First-principles data

orthorhombic C4H11ClSi (Pna21) / r²SCAN+rVV10 / conduction-band effective mass along c 0.60 mₑ / electron effective mass along the b axis 6.0 mₑ / electron effective mass along a 7.0 mₑ
tetragonal CsSi (I41/acd) / r²SCAN / in-plane electron effective mass m*ab 0.79 mₑ / conduction-band effective mass along c 0.62 mₑ
BaVWO6 (C2) / r²SCAN+U / electron effective mass along the b axis 3.7 mₑ / electron effective mass along a 4.4 mₑ
monoclinic MgO5SiV (Cc) / r²SCAN+U / electron effective mass me* at 3° from c 1.4 mₑ / electron effective mass at 3° from the normal to the bc plane 8.3 mₑ / electron effective mass along the b axis 8.5 mₑ